r²SCAN+U gives Ba2GdMoO6 in C2/m a heat capacity C_v at 50 K of 56 J/(mol K), a heat capacity C_v at 100 K of 118 J/(mol K), a heat capacity C_v at 200 K of 182 J/(mol K), a heat capacity C_v at 298 K of 210 J/(mol K), a heat capacity C_v at 600 K of 237 J/(mol K) and a heat capacity C_v at 1000 K of 245 J/(mol K). PBEsol+DMFT predicts that CuNa6S4 in P63mc, no. 186 has a γ of 29.80 mJ/(mol K²). r²SCAN+rVV10 predicts that PtMn2S6 in C2/m, no. 12 has a S_vib at 50 K of 15.3 J/(mol K), a S_vib at 100 K of 55.8 J/(mol K), a S_vib at 200 K of 148.5 J/(mol K), a S_vib at 298 K of 222.3 J/(mol K), a S_vib at 600 K of 368.1 J/(mol K) and a S_vib at 1000 K of 480.6 J/(mol K). r²SCAN gives AlFe14W in P4/mmm, no. 123 an E above hull of 37 meV per atom, an E_coh of 4.82 eV atom⁻¹, a Fermi-level density of states of 0.51 per eV per atom, an unrenormalised electronic heat capacity coefficient of 19.2 mJ/(mol K²), a mass density of 8.57 g/cm³ and a spin-orbit-corrected formation energy per atom of -0.014 eV atom⁻¹.